Calculated properties

compound; symmetry; system; theory; remark; result; observed
Sr2FeRh2; C2/c; -; r²SCAN; -; "field gradient Vzz (Sr) 7.33 ×10²¹ V/m²; field gradient's asymmetry (Sr) 0.81; quadrupole coupling size (Sr) 54.0 MHz; highest NQR line (Sr) 8.51 MHz; field gradient Vzz (Fe) 4.93 ×10²¹ V/m²; field gradient's asymmetry (Fe) 1"; -
Ba2SrBi6Ta6O27; Immm; -; HSE; -; calculated band gap with spin-orbit coupling 3.12 eV; -
TlAlOS; Pca21; -; HSE; -; calculated band gap 2.0 eV; -
C21H18O7; P1; -; r2SCAN+rVV10; -; calculated least direct gap 1.92 eV; -
Pd4Pt5; I4/mmm; -; GGA-PBEsol; -; bulk modulus 252 GPa; -
TaB(111) with an Os(0001) overlayer; -; -; r2SCAN+rVV10; -; "work of separation 5.44 J/m²; work of adhesion (at most twice the metal's surface energy) 5.44 J/m²; contact angle 60 degrees; spacing 1.77 Å"; -
Ag7Cu3; R-3m; neutral Cu vacancy (6-fold site), 40-atom cell; SOGGA; -; density of states within about 0.4 eV of the Fermi level 0.285 states/eV per atom; -
shcherbinaite (divanadium pentoxide); -; chlorine incorporated on the oxygen sublattice, at (0.25, 0.1, 0.49) on a 4e lattice site; HSE; further charges may be stable; "transition level above valence band (+1/0) 2.15 eV; transition level below conduction band (+1/0) 1.23 eV"; -
La3Ni; Pnma; -; r²SCAN; -; "highest phonon frequency 134 cm-1; mean phonon frequency 74 cm-1; Debye temperature of the mean phonon frequency 141 K; widest phonon gap 6 cm-1; zero point energy 13.7 meV/atom; isochoric specific heat at 298 K 0.207 J/(g K)"; -
Nb3Ni2Si3; Cmcm; -; r²SCAN; -; "density 7.18 g/cm³; energy above competing phases 13 meV/atom; cohesive energy 6.07 eV/atom; states at Fermi level 0.47 per eV per atom"; -
NdNiSb2; P4/nmm; -; GGA-PBEsol; -; net magnetic moment 0.8 μB/atom; -
B3N2As; P3m1; P = 8 GPa; GGA-PBEsol; -; "resistivity from phonons at 300 K (in the basal plane) 13.30 μΩ cm; resistivity from phonons at 300 K (along c) 23.70 μΩ cm; electron-phonon coupling constant λ 0.440; electrons' mean free path at 300 K 11.26 nm"; -
Mn5PdS8; F-43m; -; r²SCAN; -; "reflectance (450 nm) 40 %; reflectance (550 nm) 31 %; reflectance (633 nm) 33 %; reflectance (650 nm) 31 %"; -
MnGeF6; Fm-3m; -; r2SCAN+U; -; "electron density of states mass 0.56 m_e; effective density of conduction states at 300 K 1e+19 per cm³; distance to the next conduction band of its spin 1.47 eV; hole mass 2.2 m_e; hole density of states mass 3.9 m_e; effective density of valence states at 300 K 1.9e+20 per cm³"; -
ScNi5Al4; P4/mmm; -; r²SCAN; -; "states at the Fermi level per eV per atom of its element (Sc 3d) 0.63; states at the Fermi level per eV per atom of its element (Ni 3d) 0.55; states at the Fermi level per eV per atom of its element (Al 3p) 0.26"; -
ZrGeO4 (zirconium orthogermanate); Cmmm; -; rigid-ion Morse (force field); -; "shear modulus (Hill average) 135.3 GPa; Young's modulus (Hill average) 348.6 GPa; Poisson's ratio (Hill average) 0.288; longitudinal speed of sound in a polycrystal 8.932 km/s; transverse speed of sound in a polycrystal 4.870 km/s; elastic Debye temperature 725.9 K"; -
Cs4AgAuP2; C2/m; -; r2SCAN+rVV10 shifted to the HSE06 gap; -; "refractive index at 589 nm (along b) 2.56; refractive index at 589 nm (at 16° from a) 3.24; refractive index at 589 nm (at 17° from c) 3.79"; -
Cu3GeSe2S2; Fmm2; -; r²SCAN; -; "unscreened plasma energy of free electrons 2.87 eV; least unscreened plasma energy over polarisations 2.66 eV; lowest plasmon 1.41 eV; width of clear window above plasmon 0.15 eV; sunlight absorbed by an opaque piece 69 %; daylight through a 10 nm film 62 %"; -
Li2VGeO5; P4/nmm; magnesium incorporated on the lithium sublattice, with 25% magnesium; optB88-vdW; -; "net spin moment of the cell 3 μB; largest spin moment on one atom 1.390 μB"; -
TiNb2Ga4; I4/mmm; -; r²SCAN; -; "shear modulus 80.0 GPa; Young's modulus 201 GPa; Poisson ratio 0.26; density 7.31 g/cm³; hydrostatic bulk modulus 139 GPa; universal anisotropy index 0.47"; -
WMoSe2S2; P-6m2; -; the study of doping limits (r2SCAN+rVV10, against HSE06's band edges); -; p-type doping limit above the valence-band top -1.28 eV; -
La2Ni2Al(110); C2/c; terminated by 2 La over Ni; r²SCAN; -; work function 2.6 eV; -
rock-salt RbI; Fm-3m; on the r2SCAN+rVV10 structure; r2SCAN with spin-orbit coupling, by independent particles and with the shift to HSE06's gap, at 589 nm; -; "refractive index 1.74; birefringence 0.000"; refractive index = 1.64
Y4PtGa12; Im-3m; -; r²SCAN; -; "plasma frequency 3.51 eV; rms Fermi velocity 6.33 ×10⁵ m/s; resistivity times mean free path 27.6 ×10⁻¹⁶ Ω m²"; -